Calculated properties

r2SCAN meta-GGA gives CaTiN2 in #59 a strongest Raman line of 844 cm-1, a strongest Raman line percent of area of 28, a strongest Raman line efficiency of 1900 ×10⁻⁹ per cm per sr, a total Raman efficiency of 6800 ×10⁻⁹ per cm per sr and a mean electronic permittivity of 7.52.